Calculations on Al on Zn's site next to interstitial F in InGaZnO4 (space group P2/m) (an ordered alloy) with HSE (remark: F_i can rearrange into a lower defect) yield a binding energy E$_b$ (energy cost of separating the pair) for $\mathrm{Al_{Zn}}^{+}$ + $\mathrm{F_{i}}^{-}$ → ($\mathrm{Al_{Zn}}$-$\mathrm{F_{i}}$)$^{0}$ of 0.75 eV.
Calculations on the nitrogen-nitrogen pair ($\mathrm{N_{O}}$–$\mathrm{N_{O}}$) in hafnon (hafnium silicate) with PBE0 yield a binding energy E$_b$ (energy cost of separating the pair) for $\mathrm{N_{O}}^{+}$ + $\mathrm{N_{O}}^{+}$ → ($\mathrm{N_{O}}$-$\mathrm{N_{O}}$)$^{2+}$ of 3.27 eV, a binding energy E$_b$ (energy cost of separating the pair) for $\mathrm{N_{O}}^{0}$ + $\mathrm{N_{O}}^{+}$ → ($\mathrm{N_{O}}$-$\mathrm{N_{O}}$)$^{+}$ of 2.46 eV, a binding energy E$_b$ (energy cost of separating the pair) for $\mathrm{N_{O}}^{0}$ + $\mathrm{N_{O}}^{0}$ → ($\mathrm{N_{O}}$-$\mathrm{N_{O}}$)$^{0}$ of 1.31 eV and a binding energy E$_b$ (energy cost of separating the pair) for $\mathrm{N_{O}}^{-}$ + $\mathrm{N_{O}}^{-}$ → ($\mathrm{N_{O}}$-$\mathrm{N_{O}}$)$^{2-}$ of -0.37 eV.
Calculations on the vacancy-fluorine pair ($\mathrm{Va_{O}}$–$\mathrm{F_{O}}$) in orthorhombic hafnium oxide (HfO$_2$) (space group Pca2$_1$, orthorhombic) with HSE yield a binding energy E$_b$ (energy cost of separating the pair) for $\mathrm{F_{O}}^{+}$ + $\mathrm{Va_{O}}^{2+}$ → ($\mathrm{F_{O}}$-$\mathrm{Va_{O}}$)$^{3+}$ of -0.27 eV, a binding energy E$_b$ (energy cost of separating the pair) for $\mathrm{F_{O}}^{+}$ + $\mathrm{Va_{O}}^{+}$ → ($\mathrm{F_{O}}$-$\mathrm{Va_{O}}$)$^{2+}$ of -0.16 eV, a binding energy E$_b$ (energy cost of separating the pair) for $\mathrm{F_{O}}^{+}$ + $\mathrm{Va_{O}}^{0}$ → ($\mathrm{F_{O}}$-$\mathrm{Va_{O}}$)$^{+}$ of -0.01 eV, a binding energy E$_b$ (energy cost of separating the pair) for $\mathrm{F_{O}}^{+}$ + $\mathrm{Va_{O}}^{-}$ → ($\mathrm{F_{O}}$-$\mathrm{Va_{O}}$)$^{0}$ of 0.24 eV, a binding energy E$_b$ (energy cost of separating the pair) for $\mathrm{F_{O}}^{+}$ + $\mathrm{Va_{O}}^{2-}$ → ($\mathrm{F_{O}}$-$\mathrm{Va_{O}}$)$^{-}$ of 0.47 eV and a binding energy E$_b$ (energy cost of separating the pair) for $\mathrm{F_{O}}^{-}$ + $\mathrm{Va_{O}}^{2-}$ → ($\mathrm{F_{O}}$-$\mathrm{Va_{O}}$)$^{3-}$ of 0.85 eV.
With HSE, we obtain for P on Te's site next to a vacancy of Te in ZnTe (space group F-43m) (remark: the host may rearrange around P_Te–v_Te(-1); P_Te–v_Te can rearrange into a lower defect; v_Te can rearrange into a lower defect) a binding energy E$_b$ (energy cost of separating the pair) for Fermi energy at the conduction band edge of 0.22 eV.
With HSE, we obtain for the hydrogen-vacancy pair ($\mathrm{H_{i}}$–$\mathrm{Va_{Zn}}$) in zinc selenide (ZnSe) a binding energy E$_b$ (energy cost of separating the pair) for $\mathrm{Va_{Zn}}^{2-}$ + $\mathrm{H_{i}}^{+}$ → ($\mathrm{Va_{Zn}}$-$\mathrm{H_{i}}$)$^{-}$ of 1.88 eV.
Calculations on the carbon-aluminum pair ($\mathrm{C_{O}}$–$\mathrm{Al_{In}}$) in bixbyite indium oxide with HSE yield a binding energy E$_b$ (energy cost of separating the pair) for Fermi energy at the conduction band edge of 0.87 eV and a binding energy E$_b$ (energy cost of separating the pair) for neutral defects of 0.87 eV.
Calculations on the arsenic–vacancy pair ($\mathrm{Va_{Si}}$–$\mathrm{As_{Si}}$) in silicon (Si) with r²SCAN (remark: the host may rearrange around v_Si(-2)) yield a binding energy E$_b$ (energy cost of separating the pair) for $\mathrm{As_{Si}}^{+}$ + $\mathrm{Va_{Si}}^{2-}$ → ($\mathrm{As_{Si}}$-$\mathrm{Va_{Si}}$)$^{-}$ of 1.59 eV.
Calculations on the hydrogen-tin pair ($\mathrm{H_{i}}$–$\mathrm{Sn_{Zn}}$) in zinc oxide (ZnO) with PBE0 (remark: Sn_Zn–H_i(+3) is lower with its parts further apart) yield a binding energy E$_b$ (energy cost of separating the pair) for $\mathrm{Sn_{Zn}}^{2+}$ + $\mathrm{H_{i}}^{+}$ → ($\mathrm{Sn_{Zn}}$-$\mathrm{H_{i}}$)$^{3+}$ of -1.01 eV.